BaPbHf2S6 [Pmn21] was studied in HSEsol, where its total (electronic + ionic) dielectric constant equals 55.6.

Within DFT (PBEsol), rhombohedral aluminium carbide (strained +1.8% in shear between [0001] and [112̄0]) is found to have a total (electronic + ionic) dielectric constant of 17.3.